[r²SCAN] Hf3ZrO8 (I-42m), +1% biaxial strain in the (001) plane: strain component in the direction normal to (001) = -0.417 %
[GGA-PBEsol] PtCoCu6 (P4/mmm), +0.8% biaxial strain in the (001) plane: strain component in the direction normal to (001) = -1.255 %
[r²SCAN] tetragonal AlAgSe₂ (P4̄m2, tetragonal), ε_biax = -0.75% in the (001) plane: strain component in the direction normal to (001) = 0.888 %